4H-SnS₂ by PET-OMAD-S+D3(BJ) (machine-learned potential) → cell volume V 126.7 Å³, number of atoms in the cell 6, volume per atom 21.11 Å³
SnNiLaGe₂ in I4mm, no. 107 by SevenNet-l3i5 (machine-learned potential) → volume of the conventional unit cell 211.1 Å³, number of atoms in the cell 10
InPd₂Ba₂ in Cmmm, no. 65 by DFT (r2SCAN) → unit cell volume 295.0 Å³, number of atoms in the cell 10
PtNiGe₄ in P2₁2₁2, no. 18 by hybrid DFT (HSE06) → unit-cell volume (Z = 2) 197.5 Å³